Computed values

1. RbMg₄P₂Sb in P4/mmm, no. 123: r2SCAN meta-GGA (remark: without LO-TO splitting) top zone-centre optical mode 335 cm⁻¹
2. cobalt disilicide (CoSi₂) in I4/mcm, no. 140, at 4.5 gigapascals: PET-OMAD-S (machine-learned potential) (remark: without LO-TO splitting) top zone-centre optical mode 443 cm⁻¹
3. Sr₄TiRuO₈ in Cmmm, no. 65: PBEsol+U (remark: without LO-TO splitting) top zone-centre optical mode 807 cm⁻¹
4. M-holmium orthotantalate: r2SCAN meta-GGA (remark: without LO-TO splitting) top zone-centre optical mode 823 cm⁻¹
5. Zr₂Ni₂InBi in I-42d, no. 122: r2SCAN meta-GGA (remark: without LO-TO splitting) top zone-centre optical mode 221 cm⁻¹
6. D022 niobium trialuminide: DFT (PBEsol) (remark: without LO-TO splitting) top zone-centre optical mode 360 cm⁻¹
7. MgGa₂GeN₄ in Pm, no. 6: SevenNet-0 (machine-learned potential) (remark: without LO-TO splitting) top zone-centre optical mode 767 cm⁻¹
8. TiHf4AlC2 in P-6m2: HSE06 hybrid DFT (remark: without LO-TO splitting) top zone-centre optical mode 595 cm⁻¹